DFT results

Q: What does DFT-r2SCAN give for Sn4CuNi2 (R-3m)?
A: The unit-cell volume (hexagonal axes) is 391.4 Å³ and the number of formula units Z is 3.

Task: estimate the DFT-r2SCAN result for K4SeS (P4/mmm).
Answer: unit-cell volume 214.8 Å³ and number of formula units Z 1

Q: What does optB88-vdW give for TiHfS4 (P-3m1)?
A: The cell volume V is 125.3 Å³ and the number of formula units Z is 1.

Task: estimate the DFT-r2SCAN result for AlWFe2 (Fm-3m).
Answer: cell volume (16 atoms) 204.2 Å³

Task: estimate the r²SCAN+rVV10 result for Sc3Se5 (C2/m).
Answer: unit-cell volume (Z = 10) 1924 Å³

Q: What does CHGNet 0.3.0 (machine-learned potential) give for CuNi (C2/m)?
A: The cell volume V is 134.5 Å³, the number of formula units Z is 6 and the volume per atom is 11.21 Å³.

Q: What does DFT-r2SCAN give for RbAmO2 (R-3m)?
A: The unit-cell volume (hexagonal axes) is 221.3 Å³ and the number of atoms in the cell is 12.

Task: estimate the DFT-PBEsol result for ordered Cs0.5Rb0.5MgP (P4mm).
Answer: cell volume V 163.8 Å³ and number of atoms in the cell 6

Task: estimate the EAM (force field) result for NiPd3PtFe5 (P4mm).
Answer: cell volume (10 atoms) 128.3 Å³

Q: What does GFN1-xTB (tight binding) give for hcp Cu?
A: The volume of the unit cell (2 atoms) is 27.98 Å³.

Task: estimate the r²SCAN+rVV10 result for CsBiN (C2/m).
Answer: cell volume 414.1 Å³ and number of formula units Z 4

Q: What does MACE-MPA-0+D3(BJ) (machine-learned potential) give for ordered InSe0.5S0.5 (Cm)?
A: The volume of the unit cell (8 atoms) is 199.3 Å³.